DFT results

When BaPd2BiAs [P21/m] is calculated with r2SCAN (remark: metallic, and in good metals electrons carry most of the heat), the B/G ratio is 3.27, the longitudinal wave speed c<sub>L</sub> is 3.37 km s⁻¹, the S-wave velocity V<sub>S</sub> is 1.57 km s⁻¹, the average acoustic velocity is 1.77 km s⁻¹, the θ<sub>Debye</sub> is 183 K and the minimal lattice thermal conductivity (k<sub>min</sub>) is 0.44 W/m·K.
When monoclinic BaFeN<sub>3</sub> [C2/m] is calculated with r2SCAN, the B/G ratio is 3.25, the longitudinal wave speed c<sub>L</sub> is 3.97 km s⁻¹, the S-wave velocity V<sub>S</sub> is 1.85 km s⁻¹, the average acoustic velocity is 2.09 km s⁻¹, the θ<sub>Debye</sub> is 234 K and the minimal lattice thermal conductivity (k<sub>min</sub>) is 0.60 W/m·K.
We ran r2SCAN on Y2Rh3Pt [R-3m] (remark: metallic, and in good metals electrons carry most of the heat) and found that its B/G ratio is 2.50, its longitudinal wave speed c<sub>L</sub> is 4.97 km s⁻¹, its S-wave velocity V<sub>S</sub> is 2.54 km s⁻¹, its average acoustic velocity is 2.84 km s⁻¹, its θ<sub>Debye</sub> is 324 K and its minimal lattice thermal conductivity (k<sub>min</sub>) is 0.82 W/m·K.
When scandium orthoaluminate perovskite [Pnma] is calculated with r2SCAN, the B/G ratio is 1.74, the longitudinal wave speed c<sub>L</sub> is 9.70 km s⁻¹, the S-wave velocity V<sub>S</sub> is 5.54 km s⁻¹, the average acoustic velocity is 6.15 km s⁻¹, the θ<sub>Debye</sub> is 872 K and the minimal lattice thermal conductivity (k<sub>min</sub>) is 2.6 W/m·K. As measured, it has a longitudinal speed of sound of 9.25 km/s (polycrystal, bulk density 4.15 g/cm3) and a transverse speed of sound of 5.72 km/s (perovskite, isotropic aggregate).
When tetragonal Ca<sub>2</sub>LaSiN [P4/mmm] is calculated with r2SCAN (remark: metallic, and in good metals electrons carry most of the heat), the B/G ratio is 1.28, the longitudinal wave speed c<sub>L</sub> is 6.19 km s⁻¹, the S-wave velocity V<sub>S</sub> is 3.83 km s⁻¹, the average acoustic velocity is 4.23 km s⁻¹, the θ<sub>Debye</sub> is 442 K and the minimal lattice thermal conductivity (k<sub>min</sub>) is 0.95 W/m·K.
When CaYAl6 [Pmm2] is calculated with r2SCAN (remark: metallic, and in good metals electrons carry most of the heat), the B/G ratio is 1.66, the longitudinal wave speed c<sub>L</sub> is 6.25 km s⁻¹, the S-wave velocity V<sub>S</sub> is 3.61 km s⁻¹, the average acoustic velocity is 4.01 km s⁻¹, the θ<sub>Debye</sub> is 438 K and the minimal lattice thermal conductivity (k<sub>min</sub>) is 1.0 W/m·K.
We ran r2SCAN on tetragonal LiGeBS<sub>4</sub> [I-4] and found that its B/G ratio is 1.79, its longitudinal wave speed c<sub>L</sub> is 5.48 km s⁻¹, its S-wave velocity V<sub>S</sub> is 3.10 km s⁻¹, its average acoustic velocity is 3.45 km s⁻¹, its θ<sub>Debye</sub> is 384 K and its minimal lattice thermal conductivity (k<sub>min</sub>) is 0.91 W/m·K.
We ran r²SCAN+rVV10 on monoclinic dicesium uranyl tetrabromide (Cs<sub>2</sub>UO<sub>2</sub>Br<sub>4</sub>) [P2<sub>1</sub>/c] and found that its B/G ratio is 2.47, its longitudinal wave speed c<sub>L</sub> is 2.19 km s⁻¹, its S-wave velocity V<sub>S</sub> is 1.13 km s⁻¹, its average acoustic velocity is 1.26 km s⁻¹, its θ<sub>Debye</sub> is 117 K and its minimal lattice thermal conductivity (k<sub>min</sub>) is 0.24 W/m·K.
We ran r²SCAN+U on triclinic MnNb<sub>3</sub>(PO<sub>4</sub>)<sub>6</sub> [P1] and found that its B/G ratio is 3.30, its longitudinal wave speed c<sub>L</sub> is 5.24 km s⁻¹, its S-wave velocity V<sub>S</sub> is 2.43 km s⁻¹, its average acoustic velocity is 2.74 km s⁻¹, its θ<sub>Debye</sub> is 338 K and its minimal lattice thermal conductivity (k<sub>min</sub>) is 0.97 W/m·K.
When tetragonal RbTlBr<sub>2</sub> [P4/mmm] is calculated with r²SCAN+rVV10, the B/G ratio is 1.89, the longitudinal wave speed c<sub>L</sub> is 2.63 km s⁻¹, the S-wave velocity V<sub>S</sub> is 1.47 km s⁻¹, the average acoustic velocity is 1.63 km s⁻¹, the θ<sub>Debye</sub> is 153 K and the minimal lattice thermal conductivity (k<sub>min</sub>) is 0.31 W/m·K.
When monoclinic Ba<sub>2</sub>(C<sub>2</sub>HO<sub>4</sub>)<sub>2</sub>(C<sub>2</sub>O<sub>4</sub>)·2H<sub>2</sub>O [P2<sub>1</sub>/c] is calculated with r²SCAN+rVV10, the B/G ratio is 3.53, the longitudinal wave speed c<sub>L</sub> is 3.91 km s⁻¹, the S-wave velocity V<sub>S</sub> is 1.77 km s⁻¹, the average acoustic velocity is 2.00 km s⁻¹, the θ<sub>Debye</sub> is 262 K and the minimal lattice thermal conductivity (k<sub>min</sub>) is 0.80 W/m·K.
When orthorhombic VSnSb [Fmmm] is calculated with r2SCAN (remark: metallic, and in good metals electrons carry most of the heat), the B/G ratio is 1.29, the longitudinal wave speed c<sub>L</sub> is 4.55 km s⁻¹, the S-wave velocity V<sub>S</sub> is 2.81 km s⁻¹, the average acoustic velocity is 3.10 km s⁻¹, the θ<sub>Debye</sub> is 336 K and the minimal lattice thermal conductivity (k<sub>min</sub>) is 0.75 W/m·K.
When monoclinic scandium oxide fluoride (ScOF) [P2<sub>1</sub>/c] is calculated with r2SCAN, the B/G ratio is 2.11, the longitudinal wave speed c<sub>L</sub> is 5.52 km s⁻¹, the S-wave velocity V<sub>S</sub> is 2.98 km s⁻¹, the average acoustic velocity is 3.32 km s⁻¹, the θ<sub>Debye</sub> is 428 K and the minimal lattice thermal conductivity (k<sub>min</sub>) is 1.2 W/m·K.
We ran r2SCAN on ScCuIn2 [I4/mmm] (remark: metallic, and in good metals electrons carry most of the heat) and found that its B/G ratio is 1.85, its longitudinal wave speed c<sub>L</sub> is 4.39 km s⁻¹, its S-wave velocity V<sub>S</sub> is 2.46 km s⁻¹, its average acoustic velocity is 2.74 km s⁻¹, its θ<sub>Debye</sub> is 303 K and its minimal lattice thermal conductivity (k<sub>min</sub>) is 0.72 W/m·K.
We ran r²SCAN+rVV10 on Ga7Se10 [R32] and found that its B/G ratio is 1.37, its longitudinal wave speed c<sub>L</sub> is 3.41 km s⁻¹, its S-wave velocity V<sub>S</sub> is 2.08 km s⁻¹, its average acoustic velocity is 2.29 km s⁻¹, its θ<sub>Debye</sub> is 233 K and its minimal lattice thermal conductivity (k<sub>min</sub>) is 0.49 W/m·K.
When Y4OsBr4 [C2/c] is calculated with r²SCAN+rVV10, the B/G ratio is 1.98, the longitudinal wave speed c<sub>L</sub> is 3.53 km s⁻¹, the S-wave velocity V<sub>S</sub> is 1.94 km s⁻¹, the average acoustic velocity is 2.16 km s⁻¹, the θ<sub>Debye</sub> is 211 K and the minimal lattice thermal conductivity (k<sub>min</sub>) is 0.44 W/m·K.
When trigonal BiScTeO<sub>6</sub> [P-31c] is calculated with r2SCAN, the B/G ratio is 2.15, the longitudinal wave speed c<sub>L</sub> is 5.87 km s⁻¹, the S-wave velocity V<sub>S</sub> is 3.15 km s⁻¹, the average acoustic velocity is 3.51 km s⁻¹, the θ<sub>Debye</sub> is 439 K and the minimal lattice thermal conductivity (k<sub>min</sub>) is 1.2 W/m·K.
We ran r2SCAN on orthorhombic Ta<sub>4</sub>CoC<sub>2</sub> [Cmcm] (remark: metallic, and in good metals electrons carry most of the heat) and found that its B/G ratio is 1.95, its longitudinal wave speed c<sub>L</sub> is 5.58 km s⁻¹, its S-wave velocity V<sub>S</sub> is 3.08 km s⁻¹, its average acoustic velocity is 3.43 km s⁻¹, its θ<sub>Debye</sub> is 432 K and its minimal lattice thermal conductivity (k<sub>min</sub>) is 1.2 W/m·K.
We ran r2SCAN on hexagonal HfCoC [P-62m] (remark: metallic, and in good metals electrons carry most of the heat) and found that its B/G ratio is 1.72, its longitudinal wave speed c<sub>L</sub> is 5.98 km s⁻¹, its S-wave velocity V<sub>S</sub> is 3.42 km s⁻¹, its average acoustic velocity is 3.80 km s⁻¹, its θ<sub>Debye</sub> is 508 K and its minimal lattice thermal conductivity (k<sub>min</sub>) is 1.4 W/m·K.
When rhombohedral SrB<sub>2</sub>TeO<sub>6</sub> [R-3] is calculated with r2SCAN, the B/G ratio is 2.63, the longitudinal wave speed c<sub>L</sub> is 6.08 km s⁻¹, the S-wave velocity V<sub>S</sub> is 3.05 km s⁻¹, the average acoustic velocity is 3.43 km s⁻¹, the θ<sub>Debye</sub> is 436 K and the minimal lattice thermal conductivity (k<sub>min</sub>) is 1.2 W/m·K.
When orthorhombic Sr<sub>2</sub>LaGaO<sub>5</sub> [Fmmm] is calculated with r2SCAN, the B/G ratio is 1.79, the longitudinal wave speed c<sub>L</sub> is 5.66 km s⁻¹, the S-wave velocity V<sub>S</sub> is 3.21 km s⁻¹, the average acoustic velocity is 3.56 km s⁻¹, the θ<sub>Debye</sub> is 434 K and the minimal lattice thermal conductivity (k<sub>min</sub>) is 1.1 W/m·K.
We ran r2SCAN on Zr4TiIn5 [P4/mmm] (remark: metallic, and in good metals electrons carry most of the heat) and found that its B/G ratio is 1.82, its longitudinal wave speed c<sub>L</sub> is 4.73 km s⁻¹, its S-wave velocity V<sub>S</sub> is 2.67 km s⁻¹, its average acoustic velocity is 2.97 km s⁻¹, its θ<sub>Debye</sub> is 318 K and its minimal lattice thermal conductivity (k<sub>min</sub>) is 0.73 W/m·K.
When monoclinic Ca<sub>3</sub>AuGe<sub>3</sub> [C2/m] is calculated with r2SCAN (remark: metallic, and in good metals electrons carry most of the heat), the B/G ratio is 1.37, the longitudinal wave speed c<sub>L</sub> is 4.48 km s⁻¹, the S-wave velocity V<sub>S</sub> is 2.72 km s⁻¹, the average acoustic velocity is 3.01 km s⁻¹, the θ<sub>Debye</sub> is 314 K and the minimal lattice thermal conductivity (k<sub>min</sub>) is 0.68 W/m·K.
When monoclinic Mg<sub>3</sub>ZnIn [C2/m] is calculated with r2SCAN (remark: metallic, and in good metals electrons carry most of the heat), the B/G ratio is 2.66, the longitudinal wave speed c<sub>L</sub> is 4.20 km s⁻¹, the S-wave velocity V<sub>S</sub> is 2.10 km s⁻¹, the average acoustic velocity is 2.36 km s⁻¹, the θ<sub>Debye</sub> is 255 K and the minimal lattice thermal conductivity (k<sub>min</sub>) is 0.62 W/m·K.